{"formula": "Ti3Ta3Al2C4", "sg": "P-3m1", "xc": "DFT-r2SCAN", "unit cell volume [Å³]": 155.0, "number of formula units Z": 1}
{"formula": "C11H8Br3HgN3O", "sg": "C2/m", "xc": "r²SCAN+rVV10", "unit cell volume [Å³]": 1409, "number of formula units Z": 4}
{"formula": "AgCs2GeBr5Cl", "sg": "I4mm", "xc": "DFT-r2SCAN", "unit cell volume (Z = 2) [Å³]": 631.8, "volume per atom [Å³]": 31.59}
{"formula": "CoRuSr2O6", "sg": "C2/m", "xc": "DFT-PBEsol", "unit cell volume (20 atoms) [Å³]": 224.8}
{"formula": "Pt6PdCoSi4", "sg": "Pm", "xc": "DFT-PBEsol", "unit cell volume (Z = 1) [Å³]": 168.3, "volume per atom [Å³]": 14.03}
{"formula": "theta-alumina", "sg": "C2/m", "xc": "CHGNet 0.3.0 (machine-learned potential)", "unit cell volume (20 atoms) [Å³]": 193.2}
{"formula": "Tl2SeS4", "sg": "C2/m", "xc": "r²SCAN+rVV10", "unit cell volume [Å³]": 347.5, "number of atoms in the cell": 14}
{"formula": "Ti3HfN4", "sg": "Pm-3m", "xc": "MACE-MPA-0 (machine-learned potential)", "unit cell volume [Å³]": 81.60, "number of formula units Z": 1, "volume per atom [Å³]": 10.20}